Simulation summary

According to r2SCAN meta-GGA, cubic Sc4Ir7Sn6 in Im-3m, #229 has an elastic modulus c11 of 299 GPa, an elastic modulus c12 of 99.9 GPa and an elastic modulus c44 of 83.8 GPa. At the r2SCAN meta-GGA level, In6Al7 in R-3m shows an average volume per atom of 20.9 A^3/atom. At the DFT-LDA level, tetragonal Pt2Ni in I4/mmm, #139 shows a DOS near E_F (about ±0.4 eV) of 1.584 states/eV per atom, a spin polarization near the Fermi level of -16.04 %, a highest spin moment of any atom of 0.467 Bohr magnetons and an orbital moment m_orb of the most strongly magnetic element of 0.011 Bohr magnetons. At the r2SCAN meta-GGA level, monoclinic Au4GaGe in P2/m, #10 shows an average QTAIM charge of Au of -0.33 e, an average QTAIM charge of Ga of 0.76 e and an average QTAIM charge of Ge of 0.55 e. According to HSE06 hybrid DFT, hexagonal Ba4BiFe5O13 in P6_3mc, #186 has a calculated bandgap of 2.73 eV. At the r2SCAN meta-GGA level, monoclinic LaTe2 in C2/m, #12 (+1.5% axial strain in the [100] direction) (remark: without LO-TO splitting) shows a maximum zone-center phonon frequency (no LO-TO splitting) of 153 cm^-1. At the r2SCAN meta-GGA level, tetragonal Pd5Pt4Ag in P4/mmm, #123 shows a mass per unit volume of 15.5 g/cm³. According to r2SCAN meta-GGA, tetragonal YRhSi in P4/nmm, #129 has an average volume per atom of 18.8 A^3/atom. At the r2SCAN+rVV10 level, triclinic Cs2Hg3Sn2S8 in P-1, #2 shows a bandgap pressure coefficient α_P of -9.6 meV/GPa, a calculated V(dE_g/dV) of 0.19 eV, a calculated rate of change of the minimum vertical gap with the natural logarithm of volume of -0.40 eV and a hydrostatic bulk modulus of 20.4 GPa. At the r2SCAN+rVV10 level, rhombohedral Y8ZnP3Te4 in R-3m, #166 shows a σ_abs/V for a small spherical nanoparticle in water at λ = 400–700 nm of 13 μm²/μm³ and a σ_abs/V for a small spherical nanoparticle in water at λ = 700–1350 nm of 14 μm²/μm³. According to HSE06 + spin-orbit coupling, monoclinic AsP3 in Cm, #8 has a 300 K thermoelectric power (TEP) without doping of -314 uV/K, a 600 K thermoelectric power (TEP) without doping of -200 uV/K and a 900 K thermoelectric power (TEP) without doping of -159 uV/K. According to r2SCAN meta-GGA, orthorhombic CoPd2 in Immm, #71 has a highest lattice vibrational frequency of 238 cm^-1, a phonon band center of 155 cm^-1, a Debye characteristic temperature from the first moment of the phonon spectrum of 298 K, a maximum phonon gap width Δω_max of 0 cm^-1, a vibrational energy at 0 K of 28.9 meV atom⁻¹ and a specific heat at constant volume at 298 K of 0.262 kJ/(kg K). According to r2SCAN+rVV10, Cd2SeS in P3m1 has a square root of the per-axis mean-square displacement (MSD) of Cd at 298 K of 0.144 Å, a square root of the per-axis mean-square displacement (MSD) of Se at 298 K of 0.131 Å and a square root of the per-axis mean-square displacement (MSD) of S at 298 K of 0.124 Å. According to MACE-MPA-0 (machine-learned potential), rhombohedral MgGa2GeO6 in R3, #146 has a formation enthalpy of -2.12 eV per atom. According to r2SCAN+U, LuTiO3 in Pnma has a μ_0M_s of 0.21 T. At the r2SCAN + spin-orbit coupling level, p-type transport in monoclinic Ba2GaSbO in P2_1/m, #11 (remark: The undoped crystal's own electrons and holes change the coefficient by 10 μV/K or more up to 10¹⁹ per cm³ at 600 K and up to 10²⁰ at 900 K, and the second set's often at heavier doping and lower temperature too. Those values, of which some even have their sign reversed, hang on the gap, and on giving electrons and holes the same relaxation time. r2SCAN usually makes a gap too narrow. HSE06 gives these bands a gap of 0.51 eV) shows a Seebeck coefficient at 600 K and a carrier concentration of 1e+19 cm⁻³ of 364 uV/K, a Seebeck coefficient at 600 K and a carrier concentration of 1e+20 cm⁻³ of 209 uV/K and a Seebeck coefficient at 600 K and a carrier concentration of 1e+21 cm⁻³ of 52 uV/K.